First-principles data

PET-OMat-S (machine-learned potential) run on Ta8Ag (No. 139) finished: volume of the conventional unit cell (18 atoms) = 328.0 Å³
PET-MAD-S 1.6 (machine-learned potential) run on Hf2CSe MAX phase finished: volume of the conventional unit cell = 126.2 Å³, number of atoms in the cell = 8
PBEsol run on TaOS (No. 31) finished: volume of the conventional unit cell = 91.70 Å³, number of atoms in the cell = 6
r2SCAN+rVV10 run on HfPd (No. 129) finished: volume of the conventional unit cell (Z = 2) = 71.75 Å³